## SrCu3Zn2 (Cmcm, no. 63)
r2SCAN results
elastic modulus c11: 107 GPa
elastic modulus c12: 45.1 GPa
elastic modulus c13: 43.3 GPa
elastic modulus c22: 113 GPa
elastic modulus c23: 69.2 GPa
elastic modulus c33: 116 GPa

## La2CoAu (Amm2, no. 38)
r2SCAN results
elastic modulus c44: 20.7 GPa
elastic modulus c55: 23.5 GPa
elastic modulus c66: 18.6 GPa

## Ho5Os4Ge10 (P4/mbm, no. 127)
r2SCAN results
elastic modulus c11: 226 GPa
elastic modulus c12: 79.0 GPa
elastic modulus c13: 86.4 GPa
elastic modulus c33: 204 GPa
elastic modulus c44: 38.5 GPa
elastic modulus c66: 61.5 GPa

## SrAgSb (P-62m, no. 189)
r²SCAN+rVV10 results
elastic modulus c11: 80.1 GPa
elastic modulus c12: 29.6 GPa
elastic modulus c13: 37.9 GPa
elastic modulus c33: 98.0 GPa
elastic modulus c44: 39.2 GPa